Computed values

* C₉H₁₀NO₁₂Pr (P1̄): r2SCAN+rVV10 d_NN(H–O) 0.97 Å, d_NN(H–C) 1.08 Å, d_NN(C–O) 1.23 Å, d_NN(N–C) 1.33 Å, shortest C–C distance 1.39 Å, d_NN(Pr–O) 2.46 Å
* FeW₃(PO₄)₆ (P1): r2SCAN+U d_NN(P–O) 1.49 Å, d_NN(W–O) 1.89 Å, d_NN(Fe–O) 1.98 Å
* Sr3Ga4Sn2 (C2/m): r²SCAN shortest Ga–Ga distance 2.46 Å, d_NN(Ga–Sn) 2.66 Å, d_NN(Sr–Ga) 3.33 Å
* Ce₄CNCl₂ (P2/m): r²SCAN d_NN(Ce–N) 2.52 Å, d_NN(Ce–C) 2.54 Å, d_NN(Ce–Cl) 3.06 Å
* WCr₈ (I4/mmm): r²SCAN shortest Cr–Cr distance 2.56 Å, d_NN(W–Cr) 2.59 Å
* U(PO4)F2 (Pmmn): r2SCAN+rVV10 d_NN(P–O) 1.53 Å, d_NN(U–F) 2.02 Å
* Pr₂B₅ (C2/c): r²SCAN shortest B–B distance 1.60 Å, d_NN(Pr–B) 2.71 Å
* Hf2Zn3Al (Fmmm): r²SCAN shortest Zn–Zn distance 2.46 Å, d_NN(Zn–Al) 2.49 Å, d_NN(Hf–Zn) 2.91 Å, d_NN(Hf–Al) 2.94 Å
* Hf₄Co₂AsP (Pm): r²SCAN d_NN(Co–P) 2.32 Å, d_NN(Co–As) 2.40 Å, d_NN(Hf–Co) 2.61 Å
* RbCaInF₆ (Imma): r²SCAN d_NN(In–F) 2.06 Å, d_NN(Ca–F) 2.20 Å, d_NN(Rb–F) 2.74 Å
* green phase BaDy₂CuO₅: r²SCAN d_NN(Cu–O) 1.97 Å, d_NN(Dy–O) 2.27 Å, d_NN(Ba–O) 2.60 Å
* Sr₈La₃Ru₃O₂₁ (P1): r²SCAN d_NN(Ru–O) 1.86 Å, d_NN(La–O) 2.18 Å, d_NN(Sr–O) 2.33 Å
* RbTl₃U₂S₆ (C2/m): r2SCAN+rVV10 d_NN(U–S) 2.51 Å, d_NN(Tl–S) 2.96 Å, d_NN(Rb–S) 3.17 Å
* La₂AuIn (P4/mmm): r²SCAN d_NN(La–Au) 3.26 Å, d_NN(La–In) 3.44 Å
* MnInCr4S8 (F-43m): r²SCAN d_NN(Mn–S) 2.40 Å, d_NN(Cr–S) 2.41 Å, d_NN(In–S) 2.47 Å
* LaAg₄Zn₈ (I4/mmm): r²SCAN shortest Zn–Zn distance 2.57 Å, d_NN(Ag–Zn) 2.66 Å, d_NN(La–Zn) 3.27 Å